Simulation summary

Q: What does DFT-PBE give for cubic SrAg3 (Pm-3m) (remark: doubtful: the cell and its end members may not have kept one structure)?
A: The mixing enthalpy (reference states: Sr and Ag, both in space group Fm-3m) is -36.97 meV/atom.